Computed values

With r2SCAN+rVV10, we obtain for K4Pu3HfTe8 (space group R-3m) an energy above the hull (EAH) of 2 meV/atom, an E_coh of 3.96 eV atom⁻¹, a density of states at the Fermi energy of 0.53 per eV per atom, a band-structure Sommerfeld coefficient γ_band of 20.0 mJ/(mol K²), a D_calc of 6.12 g/cm3 and a ΔHf (incl. SOC) of -1.331 eV atom⁻¹.
Calculations on Sc4PdGa2Al (space group R-3m) with r²SCAN yield an energy above the hull (EAH) of 80 meV/atom, an E_coh of 4.34 eV atom⁻¹, a density of states at the Fermi energy of 0.51 per eV per atom, a band-structure Sommerfeld coefficient γ_band of 9.68 mJ/(mol K²) and a D_calc of 5.02 g/cm3.
Calculations on Mg2Co5B4 (space group Fmmm) with r²SCAN yield an energy above the hull (EAH) of 33 meV/atom, an E_coh of 4.90 eV atom⁻¹, a density of states at the Fermi energy of 0.23 per eV per atom, a band-structure Sommerfeld coefficient γ_band of 5.9 mJ/(mol K²) and a D_calc of 5.74 g/cm3.
With r²SCAN, we obtain for Mg8Cu2Au (space group C2/m) an energy above the hull (EAH) of 58 meV/atom, an E_coh of 2.42 eV atom⁻¹, a density of states at the Fermi energy of 0.33 per eV per atom, a band-structure Sommerfeld coefficient γ_band of 8.5 mJ/(mol K²), a D_calc of 4.15 g/cm3 and a ΔHf (incl. SOC) of -0.157 eV atom⁻¹.